Formula	Space group	Theory	Result
antiperovskite Sc₃CSn	-	r²SCAN	cell volume V 92.98 Å³; number of atoms in the cell 5
Sr₂HfZrO₆	Cm	SCAN+rVV10	cell volume V 300.2 Å³; number of formula units Z 2
Th₂Pt₂In	Cmmm	r²SCAN	cell volume V (10 atoms) 247.0 Å³; volume per atom 24.70 Å³
CaSi₂	P4₁32	PBEsol	cell volume V 252.6 Å³; number of atoms in the cell 12
SrSc₂HfO₆	Pmc2₁	MACE-MPA-0 (machine-learned potential)	cell volume V 248.5 Å³; number of atoms in the cell 20
IrAu₃	I4/mmm	PET-MAD-S 1.6 (machine-learned potential)	cell volume V 132.4 Å³; number of formula units Z 2; volume per atom 16.55 Å³
ZrAl₂Si	I4̄m2	TPSS	cell volume V (8 atoms) 131.0 Å³; volume per atom 16.38 Å³
SrZrPd₂As₂	R3m	PET-OMat-S (machine-learned potential)	cell volume V (hexagonal axes, 18 atoms) 405.4 Å³; volume per atom 22.52 Å³